| crystal | space group | case | functional | remark | result |
|---|---|---|---|---|---|
| BaCaCr2O8 | P-3m1 | electrons | r²SCAN + SOC | - | highest power factor over relaxation time (300 K) 16 ×10¹⁰ W/(m K² s); highest power factor over relaxation time (600 K) 17 ×10¹⁰ W/(m K² s); highest power factor over relaxation time (900 K) 15 ×10¹⁰ W/(m K² s) |
| triclinic Zn6VO4(PO4)3 | P1 | free carriers (electrons) | HSE06 + SOC | The electrons are so heavy that they may hop rather than move in bands, which the calculation assumes | highest power factor over relaxation time (300 K) 4.8 ×10¹⁰ W/(m K² s); highest power factor over relaxation time (600 K) 4.5 ×10¹⁰ W/(m K² s); highest power factor over relaxation time (900 K) 3.7 ×10¹⁰ W/(m K² s) |
| ZnPtO3 | R-3 | holes | r²SCAN + SOC | - | highest power factor over relaxation time (300 K) 26 ×10¹⁰ W/(m K² s); highest power factor over relaxation time (600 K) 35 ×10¹⁰ W/(m K² s); highest power factor over relaxation time (900 K) 34 ×10¹⁰ W/(m K² s) |
| Ca5Si2N6 | C2/c | electrons | HSE06 + SOC | - | highest power factor over relaxation time (with a coefficient of at least 100 microvolt per K, 300 K) 2.7 ×10¹⁰ W/(m K² s); highest power factor over relaxation time (with a coefficient of at least 100 microvolt per K, 600 K) 10 ×10¹⁰ W/(m K² s) |